Simulation summary

When Pd2 Rh1 Te6 in P-31m, trigonal is calculated with r²SCAN+rVV10, the unit cell volume is 218.8 Å³ and the number of formula units Z is 1.
We ran hybrid DFT (HSE06) on NiMoSb2 in P63/mmc and found that its unit cell volume (8 atoms) is 146.0 Å³ and its volume per atom is 18.25 Å³.
We ran r²SCAN+D4 on disulfur dibromide in Aea2, orthorhombic and found that its unit cell volume is 473.8 Å³ and its number of formula units Z is 4.
We ran DFT (r2SCAN) on LiFe6Sn2Ge4 in P6/mmm and found that its unit cell volume is 192.9 Å³ and its number of atoms in the cell is 13.
We ran PET-OMAD-S (machine-learned potential) on cubic boron arsenide and found that its unit cell volume is 109.1 Å³ and its number of atoms in the cell is 8.
We ran r²SCANh on Al31 As31 At1 Cu1 in R3m, rhombohedral and found that its unit cell volume (hexagonal axes, Z = 3) is 4410 Å³.
We ran DFT (PBEsol) on Mg3 Si2 Y1 in P6/mmm, hexagonal and found that its unit cell volume (Z = 1) is 121.4 Å³.
When Ba1 Sr1 Zn4 in Imm2, orthorhombic is calculated with DFT (PBEsol), the unit cell volume (12 atoms) is 283.2 Å³.